formula	space group	functional	result
TiTaO4	P21212	PBEsol	volume of the unit cell (Z = 2) 132.2 Å³
Zr<sub>2</sub>CTe	P6<sub>3</sub>/mmc, No. 194	r2SCAN	volume of the unit cell 145.9 Å³; number of formula units Z 2
ZrGeO<sub>4</sub>	I4<sub>1</sub>md, No. 109	r2SCAN	volume of the unit cell 266.9 Å³; number of formula units Z 4; volume per atom 11.12 Å³
Ba<sub>2</sub>CuZnCr<sub>2</sub>F<sub>14</sub>	C2/c, No. 15	r2SCAN+U	volume of the unit cell 1038 Å³; number of atoms in the cell 80; volume per atom 12.97 Å³
rock-salt CeN	-	PBEsol	volume of the unit cell (8 atoms) 124.2 Å³
Lu3CrPbO8	Cmcm	PBE+U	volume of the unit cell 712.9 Å³; number of formula units Z 4; volume per atom 13.71 Å³
Th<sub>2</sub>COF<sub>2</sub>	P-4m2, No. 115	HSE06	volume of the unit cell 97.38 Å³; number of formula units Z 1
La<sub>2</sub>ZnScS<sub>5</sub> (lanthanum zinc scandium sulfide)	Cmc2<sub>1</sub>, No. 36	r2SCAN	volume of the unit cell 777.6 Å³; number of atoms in the cell 36
LaAuTe<sub>2</sub> (lanthanum gold telluride)	C2/m, No. 12	LDA	volume of the unit cell (Z = 2) 247.5 Å³
GeOF2	Cc	HSE06	volume of the unit cell 198.6 Å³; number of formula units Z 4; volume per atom 12.41 Å³
orthopyroxene MnGeO<sub>3</sub>	-	PBE+U	volume of the unit cell (80 atoms) 1031 Å³; volume per atom 12.89 Å³
CdHg5Se3S3	Pm	SevenNet-0+D3(BJ) (machine-learned potential)	volume of the unit cell (12 atoms) 331.6 Å³